First-principles data

According to LDA, the (010) surface of Y2Cu2Ga (C2/c) (5.4 Å film) (remark: doubtful: it includes the strain energy of another functional's geometry) has a surface formation energy of 1.7 J/m².

At the r²SCAN level, Hf3Ta2WN6 (P3m1, no. 156) shows a real part of the complex refractive index at 589 nm of 3.135 and a real part of the complex refractive index at 193 nm of 2.551.

At the HSE06 level, VWO4 (Cmmm, no. 65) (remark: relaxed again to a c axis 9% shorter than its try's) shows a bulk modulus K at the HSE06 level of 254 GPa, a shear modulus (HSE06) of 117 GPa and a Young's modulus calculated with HSE06 of 305 GPa.

At the r²SCAN level, Ni5Si2 (Cccm, no. 66) shows a real permittivity ε′ at 633 nm of -3.8 and an optical dielectric constant (imaginary part, 633 nm) of 21.